[r2SCAN+rVV10] (P3N5H5Cl4)(P2O2NCl4) (P-1, No. 2): energy above the hull (EAH) = 48 meV per atom, atomization energy per atom = 3.71 eV atom⁻¹, mass per unit volume = 2.03 g cm⁻³
[r2SCAN+rVV10] Cs4TeClF (P21/m, No. 11): energy above the hull (EAH) = 90 meV per atom, atomization energy per atom = 3.10 eV atom⁻¹, mass per unit volume = 4.22 g cm⁻³, formation energy per atom including spin-orbit coupling = -1.986 eV atom⁻¹
[r²SCAN] NaAlSn2F8 (P-1): energy above the hull (EAH) = 52 meV per atom, atomization energy per atom = 4.48 eV atom⁻¹, mass per unit volume = 4.01 g cm⁻³, formation energy per atom including spin-orbit coupling = -2.955 eV atom⁻¹
[r2SCAN+rVV10] C10H12IN3O6S (P21/m): energy above the hull (EAH) = 180 meV per atom, atomization energy per atom = 4.73 eV atom⁻¹, mass per unit volume = 2.17 g cm⁻³, formation energy per atom including spin-orbit coupling = -0.455 eV atom⁻¹
[r2SCAN+U] SrCr3Ti4O12 (Im-3, No. 204): energy above the hull (EAH) = 38 meV per atom, mass per unit volume = 4.91 g cm⁻³
[r²SCAN] K4ReO5 (I4, No. 79): energy above the hull (EAH) = 50 meV per atom, atomization energy per atom = 4.31 eV atom⁻¹, mass per unit volume = 3.98 g cm⁻³, formation energy per atom including spin-orbit coupling = -1.790 eV atom⁻¹
[r²SCAN] Sr3B2N4 (Immm, No. 71): energy above the hull (EAH) = 52 meV per atom, atomization energy per atom = 5.34 eV atom⁻¹, mass per unit volume = 3.92 g cm⁻³ [experiment: Sr3B2N4 (α, cubic, Im-3m): density 3.8 g/cm³ (calculated from X-ray cell)]
[r²SCAN] potassium erbium double sulfate (P21/c, No. 14) (remark: 4f levels left out): energy above the hull (EAH) = 0.0 meV per atom, mass per unit volume = 4.22 g cm⁻³
[r²SCAN] CaSnF4 (P4/mmm): energy above the hull (EAH) = 88 meV per atom, atomization energy per atom = 4.72 eV atom⁻¹, mass per unit volume = 4.36 g cm⁻³, formation energy per atom including spin-orbit coupling = -3.236 eV atom⁻¹
[r²SCAN] Sr3USc2P6 (C2/m, No. 12): energy above the hull (EAH) = 55 meV per atom, atomization energy per atom = 4.65 eV atom⁻¹, mass per unit volume = 4.49 g cm⁻³, formation energy per atom including spin-orbit coupling = -1.401 eV atom⁻¹
[r2SCAN+U+rVV10] HgTiCl3 (P-1, No. 2): energy above the hull (EAH) = 85 meV per atom, mass per unit volume = 4.09 g cm⁻³, formation energy per atom including spin-orbit coupling = -1.416 eV atom⁻¹
[r2SCAN+rVV10] CsCuPuTe3 (Cmcm): energy above the hull (EAH) = 0.0 meV per atom, atomization energy per atom = 3.72 eV atom⁻¹, mass per unit volume = 6.58 g cm⁻³, formation energy per atom including spin-orbit coupling = -1.033 eV atom⁻¹
[r2SCAN+rVV10] C30H20Co2N6O8 (P-1, No. 2): energy above the hull (EAH) = 195 meV per atom, atomization energy per atom = 5.40 eV atom⁻¹, mass per unit volume = 1.85 g cm⁻³
[r²SCAN] Na2NpF8 (I4/mmm): energy above the hull (EAH) = 29 meV per atom, atomization energy per atom = 4.38 eV atom⁻¹, mass per unit volume = 4.59 g cm⁻³, formation energy per atom including spin-orbit coupling = -3.173 eV atom⁻¹
[r2SCAN+rVV10] Rb4ZnBi2 (R-3m, No. 166): energy above the hull (EAH) = 10 meV per atom, atomization energy per atom = 1.90 eV atom⁻¹, mass per unit volume = 4.04 g cm⁻³, formation energy per atom including spin-orbit coupling = -0.453 eV atom⁻¹
[r²SCAN] K3PdH3 (P42/mnm, No. 136): energy above the hull (EAH) = 12 meV per atom, atomization energy per atom = 2.25 eV atom⁻¹, mass per unit volume = 2.54 g cm⁻³
[r2SCAN+U] Bi3CoO6 (Cmc21, No. 36): energy above the hull (EAH) = 89 meV per atom, mass per unit volume = 8.44 g cm⁻³, formation energy per atom including spin-orbit coupling = -1.112 eV atom⁻¹
[r²SCAN] NaPu(HF2)2F2 (P21/c, No. 14): energy above the hull (EAH) = 70 meV per atom, atomization energy per atom = 4.33 eV atom⁻¹, mass per unit volume = 4.97 g cm⁻³, formation energy per atom including spin-orbit coupling = -2.886 eV atom⁻¹
[r2SCAN+rVV10] C14H20N2S2 (P-1, No. 2): energy above the hull (EAH) = 142 meV per atom, atomization energy per atom = 4.55 eV atom⁻¹, mass per unit volume = 1.37 g cm⁻³
[r²SCAN] CaGe2S4 (Pnma, No. 62): energy above the hull (EAH) = 59 meV per atom, atomization energy per atom = 4.01 eV atom⁻¹, mass per unit volume = 3.06 g cm⁻³
[r²SCAN] La3UO6Cl3 (P63/m, No. 176): energy above the hull (EAH) = 0.0 meV per atom, atomization energy per atom = 6.39 eV atom⁻¹, mass per unit volume = 6.38 g cm⁻³, formation energy per atom including spin-orbit coupling = -3.478 eV atom⁻¹
[r²SCAN] Pr2H4S (R-3m) (remark: 4f levels left out): energy above the hull (EAH) = 0.0 meV per atom, mass per unit volume = 5.38 g cm⁻³
[r²SCAN] double perovskite Ba2MgTeO6: energy above the hull (EAH) = 0.0 meV per atom, atomization energy per atom = 5.03 eV atom⁻¹, mass per unit volume = 6.44 g cm⁻³, formation energy per atom including spin-orbit coupling = -2.513 eV atom⁻¹
[r²SCAN] RbZn4As3 (P4/mmm, No. 123): energy above the hull (EAH) = 0.0 meV per atom, atomization energy per atom = 2.30 eV atom⁻¹, mass per unit volume = 5.29 g cm⁻³